When Sc4AuC2Sb (P-6m2) is calculated with r²SCAN, the volume dependence of the magnetic moment, ∂ln m/∂ln V is 0.78 and the K is 108 GPa.
We ran r2SCAN+rVV10 on TaNSe (R-3m) (at T = 300 K) and found that its median free path ℓ of the phonons that carry heat is 68 nm, its median vg of heat-carrying phonons is 2.5 km/s and its τ_median of heat-conducting phonons is 23 ps.
When PbCrReO6 (P312) is calculated with r2SCAN+U, the conduction-band effective mass is 1.90 m_e.
We ran r²SCAN on Cu2SnP2 (P-3m1) and found that its modulus of elasticity in shear is 36.0 GPa, its elastic modulus is 95.4 GPa, its Poisson ratio (ν) is 0.33, its crystallographic density Dx is 6.09 g cm⁻³, its K is 91.3 GPa and its elastic anisotropy index Aᵁ is 1.6.
When LiMg2Rh (Fm-3m) is calculated with r²SCAN, the ε′(633 nm) is -13 and the ε2 at 633 nm is 14.
When AgMn3O8 (C2/m) is calculated with r2SCAN+U, the ratio of bulk to shear moduli (K/G) is 2.13, the longitudinal wave speed cL is 4.93 km/s, the transverse elastic wave velocity vt is 2.65 km/s, the average elastic wave velocity vm is 2.96 km/s, the θ_Debye is 380 K and the amorphous limit of the lattice thermal conductivity is 1.1 W m-1 K-1.
When sigma-nickel diphosphate is calculated with r2SCAN+U, the electron effective mass for density of states calculations is 24 m_e, the 300 K effective density of conduction-band states NC is 3e+21 cm^-3, the E(next same-spin CB) − E(lowest CB) is 0.00 eV, the effective mass (holes) is 9.2 m_e, the mdh* is 8.8 m_e and the effective density of states in the valence band at 300 K is 6.5e+20 cm^-3.
We ran r²SCAN on ThNiSi (I41md) and found that its modulus of elasticity in shear is 41.6 GPa, its elastic modulus is 113 GPa, its Poisson ratio (ν) is 0.35, its crystallographic density Dx is 9.09 g cm⁻³, its K is 128 GPa and its elastic anisotropy index Aᵁ is 0.29.
We ran MS1 on SrLiZn (P4/nmm) and found that its DOS within ~0.2 eV of EF is 0.782 states/eV per atom.
When W2Co3Ni3 (R32) is calculated with r²SCAN, the modulus of elasticity in shear is 69.1 GPa, the elastic modulus is 189 GPa, the Poisson ratio (ν) is 0.37, the crystallographic density Dx is 12.8 g cm⁻³, the K is 244 GPa and the elastic anisotropy index Aᵁ is 2.1.
When Ba2SrB6O12 (R-3c) is calculated with r²SCAN, the electron–LO-phonon coupling constant αe is 3.20, the electron polaron binding energy Ep is 159 meV, the electron polaron mass is 1.1 m_e, the hole polaron coupling constant (Froehlich alpha) is 8.55 and the mean polar LO phonon energy is 47 meV.
When Sc3MgN (P21/m) is calculated with r²SCAN, the C11 is 171 GPa, the C12 is 43.9 GPa, the C13 is 19.0 GPa, the C22 is 174 GPa, the C23 is 20.6 GPa and the C33 is 146 GPa.
When LaAu4Ga (Cmcm) is calculated with r²SCAN, the Fermi-level DOS projected onto La 5d orbitals (per eV per La atom) is 0.71, the Fermi-level DOS projected onto La 4f orbitals (per eV per La atom) is 0.097, the Fermi-level DOS projected onto Au 5d orbitals (per eV per Au atom) is 0.088, the Fermi-level DOS projected onto Ga 4s orbitals (per eV per Ga atom) is 0.075 and the Fermi-level DOS projected onto Ga 4p orbitals (per eV per Ga atom) is 0.60.
We ran r²SCAN on La2GaSi3 (Imm2) and found that its mean atoms-in-molecules (AIM) basin volume for La is 22.7 Å³, its mean atoms-in-molecules (AIM) basin volume for Ga is 21.0 Å³ and its mean atoms-in-molecules (AIM) basin volume for Si is 22.2 Å³.
We ran r²SCAN on Sr2ZnSbO6 (R-3) and found that its ε′(633 nm) is 0.86 and its ε2 at 633 nm is 0.87.
We ran r²SCAN on a (10-12)-oriented surface of BiFeIrO6 (P-31c) (outermost layer O, subsurface O, O and O) and found that its vacuum work function is 5.8 eV.
We ran r2SCAN+rVV10 on Si2Te (Cmcm) (at 600 K) and found that its cubic-to-harmonic force ratio in percent at classical thermal displacements is 23, its four-phonon share of heat-carrying phonon scattering in per cent is 18 and its percentage contribution of tunneling to thermal conductivity is 1.
When WCoB (P21/m) is calculated with r²SCAN, the reflectance at a wavelength of 450 nm is 56 %, the reflectance at a wavelength of 550 nm is 58 %, the reflectance at a wavelength of 633 nm is 59 % and the reflectance at a wavelength of 650 nm is 60 %.
We ran r2SCAN+rVV10 on C14H18BrNOS (P21) and found that its bulk modulus B is 11 GPa.
When C4H14N2O6S2Zn (C2/c) is calculated with r2SCAN+rVV10, the shortest N–H bond length is 1.04 angstrom, the shortest H–C bond length is 1.09 angstrom, the shortest O–S bond length is 1.52 angstrom and the shortest Zn–O bond length is 1.94 angstrom.
We ran r2SCAN+rVV10 on scheelite-type silver pertechnetate (I41/a) and found that its total magnetic moment per atom is 0.0 μB/atom.
When LiLu(NO3)4 (I-4) is calculated with HSE06, the V/N is 29 Å3/atom.
We ran r2SCAN+rVV10 on anatase TiO2 (I41/amd) and found that its total magnetic moment per atom is 0.0 μB/atom.
We ran LDA on ZnGaSiN3 (Cc) and found that its V/N is 10 Å3/atom.